First-principles data

HISS gives Ti4C3N (space group Pm-3m, No. 221) a calculated bandgap energy of 0.00 eV. r²SCAN gives RhCrCaP2 (space group I-4m2, No. 119) a calculated bandgap energy of 0.00 eV.